* Cu10Sn3 in which Pt and Al respectively replace 6 of 20 Cu and 2 of 6 Sn atoms: DFT (r2SCAN) (remark: it fails the test of stability) volumetric change from elements to compound -6.26 %, formation energy relative to the pure elements -0.276 eV/atom, energy relative to competing phases 0.101 eV/atom
* Pd20Sb7: DFT (r2SCAN) volumetric change from elements to compound -13.8 %, formation energy relative to the pure elements -1169 kJ/mol, energy relative to competing phases -30 kJ/mol
* PdSn4 (Pd → Au substitution at 1 of 4 Pd sites): DFT (r2SCAN) volumetric change from elements to compound -2.88 %, formation energy relative to the pure elements -0.207 eV/atom, energy relative to competing phases 0.0068 eV/atom
* CuAl2: DFT (r2SCAN) volumetric change from elements to compound -0.16 %, formation energy relative to the pure elements -46.23 kJ/mol, energy relative to competing phases 0.33 kJ/mol, Young's modulus (Y) 115.200 GPa, incompressibility 114.3 GPa, shear modulus (μ) 43.3 GPa
* CuBi (Bi → Ga substitution at 2 of 12 Bi sites): DFT (r2SCAN) (remark: it fails the test of stability) volumetric change from elements to compound -4.94 %, formation energy relative to the pure elements 0.1001 eV/atom, energy relative to competing phases 0.13 eV/atom
* PdSn4 (Sn → In substitution at 5 of 16 Sn sites): DFT (r2SCAN) (remark: it fails the test of stability) volumetric change from elements to compound -1.76 %, formation energy relative to the pure elements -0.273 eV/atom, energy relative to competing phases 0.010 eV/atom
* Ag3In: DFT (r2SCAN) volumetric change from elements to compound -6.12 %, formation energy relative to the pure elements -15.88 kJ/mol, energy relative to competing phases 1.72 kJ/mol, Young's modulus (Y) 61.1 GPa, incompressibility 91 GPa, shear modulus (μ) 22 GPa
* PdSn with Cu on 2 of 12 Pd sites: DFT (r2SCAN) volumetric change from elements to compound -4.97 %, formation energy relative to the pure elements -0.468 eV/atom, energy relative to competing phases 0.020 eV/atom
* Pd2Al (Al → Sb substitution at 4 of 8 Al sites): DFT (r2SCAN) volumetric change from elements to compound -11.4 %, formation energy relative to the pure elements -0.624 eV/atom, energy relative to competing phases 0.023 eV/atom
* CuGa2: DFT (r2SCAN) volumetric change from elements to compound -8.57 %, formation energy relative to the pure elements -22.68 kJ/mol, energy relative to competing phases -6.3 kJ/mol
* Cu3Sn (Sn → Sb substitution at 2 of 10 Sn sites): DFT (r2SCAN) volumetric change from elements to compound -9.97 %, formation energy relative to the pure elements 0.0172 eV/atom, energy relative to competing phases 0.038 eV/atom
* Ni3Sn2 with Cu on 2 of 12 Ni sites and Bi on 2 of 8 Sn sites: DFT (r2SCAN) (remark: it fails the test of stability) volumetric change from elements to compound -15.3 %, formation energy relative to the pure elements -0.133 eV/atom, energy relative to competing phases 0.066 eV/atom
* PtAl in which Ag and In respectively replace 4 of 12 Pt and 6 of 12 Al atoms: DFT (r2SCAN) (remark: it fails the test of stability) volumetric change from elements to compound -8.15 %, formation energy relative to the pure elements -0.585 eV/atom, energy relative to competing phases 0.15 eV/atom
* Pd3Sn in which Ag and Pb respectively replace 6 of 15 Pd and 2 of 5 Sn atoms: DFT (r2SCAN) (remark: it fails the test of stability) volumetric change from elements to compound -8.67 %, formation energy relative to the pure elements -0.262 eV/atom, energy relative to competing phases 0.075 eV/atom
* Cu6Sn5 with Pt on 2 of 12 Cu sites and Ga on 5 of 10 Sn sites: DFT (r2SCAN) volumetric change from elements to compound -4.59 %, formation energy relative to the pure elements -0.173 eV/atom, energy relative to competing phases 0.052 eV/atom
* Au9In4 (Au → Ag substitution at 11 of 36 Au sites): DFT (r2SCAN) volumetric change from elements to compound -6.28 %, formation energy relative to the pure elements -0.1686 eV/atom, energy relative to competing phases -0.0019 eV/atom
* Ag3Sn in which Pt and Ga respectively replace 5 of 18 Ag and 1 of 6 Sn atoms: DFT (r2SCAN) (remark: it fails the test of stability) volumetric change from elements to compound -6.02 %, formation energy relative to the pure elements -0.158 eV/atom, energy relative to competing phases 0.13 eV/atom
* Pd3Sn with Au on 5 of 15 Pd sites: DFT (r2SCAN) (remark: it fails the test of stability) volumetric change from elements to compound -10.21 %, formation energy relative to the pure elements -0.3794 eV/atom, energy relative to competing phases 0.0542 eV/atom
* Cu6Sn5 with Pd on 5 of 12 Cu sites: DFT (r2SCAN) volumetric change from elements to compound -6.35 %, formation energy relative to the pure elements -0.286 eV/atom, energy relative to competing phases 0.00023 eV/atom
* compound PtBi2: DFT (r2SCAN) volumetric change from elements to compound -11.4 %, formation energy relative to the pure elements -80.1 kJ/mol, energy relative to competing phases -26.4 kJ/mol, Young's modulus (Y) 96.9 GPa, incompressibility 90 GPa, shear modulus (μ) 37 GPa
* Ni3Sn with Cu on 4 of 18 Ni sites: DFT (r2SCAN) volumetric change from elements to compound -14.3 %, formation energy relative to the pure elements -0.127 eV/atom, energy relative to competing phases 0.038 eV/atom
* CuSn (Cu → Ni substitution at 5 of 10 Cu sites): DFT (r2SCAN) volumetric change from elements to compound -8.10 %, formation energy relative to the pure elements -0.172 eV/atom, energy relative to competing phases -0.0096 eV/atom
* AuSn with Pd on 5 of 10 Au sites and Zn on 1 of 10 Sn sites: DFT (r2SCAN) volumetric change from elements to compound -1.47 %, formation energy relative to the pure elements -0.3728 eV/atom, energy relative to competing phases 0.0139 eV/atom
* compound Fe3Sn2: DFT (r2SCAN) volumetric change from elements to compound -9.06 %, formation energy relative to the pure elements 9.85 kJ/mol, energy relative to competing phases 10.0 kJ/mol